Computed values

DFT-r2SCAN gives a dilute Al dopant in titanium antimonide (TiSb2) (I4/mcm, no. 140) (remark: it replaces Sb; with a chemical potential of -0.12 eV for the replaced atom) an enthalpy of solution from the pure element of 0.62 eV.

DFT-r2SCAN predicts that a dilute Pd dopant in beta1-Cu3Al (remark: it replaces Cu; with a chemical potential of -0.06 eV for the replaced atom) has an enthalpy of solution from the pure element of -0.92 eV.